Formula, Symmetry, Theory, Result
hafnium(III) chloride, No. 193, PBE+D3(BJ), unit-cell volume (Z = 2) 204.6 Å³
GeSnO2, No. 99, vdW-DF2, unit-cell volume 78.61 Å³; number of formula units Z 1; volume per atom 19.65 Å³
Pd3TeS4Se, No. 146, r²SCAN+D3(BJ), "unit-cell volume (hexagonal axes, Z = 3) 505.9 Å³"
LaYPtCu, No. 38, r2SCAN, unit-cell volume 188.2 Å³; number of atoms in the cell 8